Task: estimate the LDA result for CuNiTe (space group #216) (at 20 GPa).
Answer: minimum optical phonon frequency ω_min at the Γ point (imaginary modes negative) 178.2 cm-1

Task: estimate the GGA-PBEsol result for Co4SiGe (space group Imma) (on the lattice of Pd4SiGe).
Answer: minimum optical phonon frequency ω_min at the Γ point (imaginary modes negative) -47.43 cm-1

Q: What does GGA-PBEsol give for GeO4Rh (space group #65) (+2% uniaxial strain along [010], other dimensions held)?
A: The minimum optical phonon frequency ω_min at the Γ point (imaginary modes negative) is 139.1 cm-1.

Task: estimate the GGA-PBEsol result for ZnTiN2 (space group I-42d).
Answer: minimum optical phonon frequency ω_min at the Γ point (imaginary modes negative) 151.7 cm-1, direction-averaged optical dielectric constant 8.170, n_avg (long-wavelength limit, mean over directions) 2.858 and birefringence n∥ − n⊥ relative to the optic axis 0.096